Compound & Symmetry & Case & Theory & Lowest optical phonon at the zone centre (negative if imaginary) [cm⁻¹] & Mean lattice thermal conductivity at 300 K [W/(m K)] & Lattice thermal conductivity across the c axis at 300 K [W/(m K)] & Lattice thermal conductivity along the c axis at 300 K [W/(m K)] & Mean lattice thermal conductivity at 300 K with a single isotope of each element [W/(m K)] \\
\hline
hexagonal CaTe & P63/mmc, hexagonal & +0.5% uniaxial strain along [1-100] & r²SCAN & 84.42 & 4.887 & 4.582 & 5.498 & 5.038 \\